Cr3(P2O7)2 in P-1; r2SCAN+U; stiffness matrix element C45: -6.6 GPa; stiffness matrix element C46: 9.6 GPa; stiffness matrix element C56: -5.8 GPa
Y5Tl3 in P63/mcm, (0001) surface, ending in Y3Tl3 over 2 Y; DFT (r2SCAN); WF: 3.71 eV
BaZrMoN4 (barium zirconium molybdenum nitride) in P21/m; DFT (r2SCAN); stiffness matrix element C11: 197 GPa; stiffness matrix element C12: 32.3 GPa; stiffness matrix element C13: 46.9 GPa; stiffness matrix element C22: 114 GPa; stiffness matrix element C23: 39.4 GPa; stiffness matrix element C33: 167 GPa
ordered Sc0.5Ga0.5N in P3m1; PET-MAD-S 1.6 (machine-learned potential); lowest ω_opt(Γ) (< 0 if imaginary): 150.2 cm^-1
LaCu4Ga8 intermetallic in I4/mmm; DFT (r2SCAN); unscreened Drude ħω_p: 5.38 eV; minimum unscreened ħω_p over polarizations: 5.27 eV; energy of the lowest plasmon mode: 14.25 eV; localized surface plasmon resonance quality factor −ε1/ε2 at 633 nm: 0.52; total solar absorptance of an opaque surface: 27 %; T_lum (film thickness 10 nm): 13 %
SrAu6Bi2 intermetallic in Immm; DFT (r2SCAN); 5d-projected electron count per Au site in the occupied bands: 9.8; DOS-weighted average of E − EF over occupied Au 5d states: -4.27 eV; 6s-projected electron count per Bi site in the occupied bands: 1.9; DOS-weighted average of E − EF over occupied Bi 6s states: -10.99 eV; 6p-projected electron count per Bi site in the occupied bands: 3.4; DOS-weighted average of E − EF over occupied Bi 6p states: -3.32 eV
Ca3MgS4 (calcium magnesium sulfide) in P4/mmm; r2SCANh; magnetic moment per atom: 0.00 μB/atom
W2MoSe6 (tungsten molybdenum selenide) in P-6m2, Se-on-W antisite defect; r2SCAN+rVV10 with HSE06 band edges; ZPL energy for hole capture by the -1 charge state: 0.93 eV; lattice reorganization energy λ (h⁺ capture, initial q = -1): 0.03 eV; emission peak energy for radiative hole capture in charge state -1: 0.89 eV; FWHM at 300 K of the luminescence from hole capture by a centre of charge -1: 0.10 eV
HfTeSe in P3m1; r2SCAN+rVV10; theoretical energy band gap: 0.00 eV
Fe4SnSe3S2 in I4/mmm; r2SCAN+rVV10; highest magnetic moment on any atom: 2.97 μ_B; μ0M: 0.00 T; absolute spin polarisation at the Fermi level: 0.00 %; energetic preference for ferromagnetism over the lowest-lying alternative ordering: -220 meV per magnetic atom
Sc4Ru2CuZn intermetallic in R-3m; DFT (r2SCAN); unscreened Drude ħω_p: 4.69 eV; energy of the lowest plasmon mode: 13.57 eV; total solar absorptance of an opaque surface: 43 %; T_lum (film thickness 10 nm): 29 %; spectral extent of optical hyperbolicity: 0.00 eV; ⟨ε2^inter⟩ (800–2500 nm): 29
tungstenite (tungsten disulphide) in P63/mmc, Cl–H complex (Cl_S–H_i); hybrid DFT (HSE06); metastable (2+/+) defect level above the top of the valence band: 0.56 eV; metastable (2+/+) defect level below the bottom of the conduction band: 0.95 eV; metastable (+/0) defect level below the bottom of the conduction band: 1.29 eV
Ba4Cu3SnO9 in Pm-3n; DFT (r2SCAN); electron effective mass: 0.72 m0
LiZrCl4 (lithium zirconium chloride) in P2/m; r2SCAN+rVV10; magnetic moment per atom: 0.03 μB/atom
K6Si2O7 in P21/c, n-type conduction; r2SCAN+SOC; Seebeck coefficient α for a doping density of 1e+18/cm³ at 900 K: -545 μV K⁻¹; Seebeck coefficient α for a doping density of 1e+19/cm³ at 900 K: -348 μV K⁻¹; Seebeck coefficient α for a doping density of 1e+20/cm³ at 900 K: -165 μV K⁻¹
AgScSnO4 (silver scandium tin oxide) in I-4; SevenNet-0 (machine-learned potential); mean atomic volume: 18.7 A^3/atom
NaAgF2 (sodium silver fluoride) in R-3m, Mg dopant on a Na site, 1-in-7 replacement; optPBE-vdW (remark: doubtful: it includes the strain energy of another functional's geometry); substitutional energy: -1.81 eV
amorphous Al-O-N (42.9 at.% O and 14.3 at.% N, balance Al), Eu dopant on an Al site, mean value for the sites sampled; DFT (r2SCAN) (remark: the same calculation in HSE06 failed its lab check in oxides; a learned potential made the glass); (+/0) defect level above the top of the valence band: 0.30 eV; (0/−) defect level above the top of the valence band: 2.25 eV
CAS2 in P21, hole-type charge carriers; HSE06+SOC (remark: The holes are so heavy that they may hop rather than move in bands, which the calculation assumes); Seebeck coefficient α for a doping density of 1e+18/cm³ at 600 K: 758 μV K⁻¹; Seebeck coefficient α for a doping density of 1e+19/cm³ at 600 K: 560 μV K⁻¹; Seebeck coefficient α for a doping density of 1e+20/cm³ at 600 K: 362 μV K⁻¹; Seebeck coefficient α for a doping density of 1e+21/cm³ at 600 K: 168 μV K⁻¹
lanthanum gallate in Pm-3m, (221)-oriented surface, outermost layer a half layer of GaO2, subsurface LaO; DFT (r2SCAN); filled surface-state level above Ev: 0.21 eV; energy of the lowest unoccupied surface state below the CBM: 0.97 eV; half the trace of the mean surface stress tensor (tensile positive): 0.5 N/m
IrP4 (iridium phosphide) in P21/c; DFT (r2SCAN); mean atomic volume: 15.6 A^3/atom
ZnNi2O4 in I41/a; DFT (r2SCAN); shear modulus μ: 69 GPa; E: 185 GPa
PbMn2I6 (lead manganese iodide) in C2/m; r2SCAN+U+rVV10; theoretical energy band gap: 2.93 eV
calcium gluconate in C2, n-type conduction; HSE06+SOC; maximum power factor per unit relaxation time (PF/τ) at 300 K: 5.6 ×10¹⁰ W/(m K² s); maximum power factor per unit relaxation time (PF/τ) at 600 K: 7.0 ×10¹⁰ W/(m K² s); maximum power factor per unit relaxation time (PF/τ) at 900 K: 6.9 ×10¹⁰ W/(m K² s)